DFT results

TPSS predicts that cubic calcium titanate (No. 221) has a cell volume V of 58.23 Å³ and a number of formula units Z of 1. r2SCAN gives Cs2Pt3Se4 (Fmmm) a cell volume V of 1078 Å³, a number of formula units Z of 4 and a volume per atom of 29.94 Å³.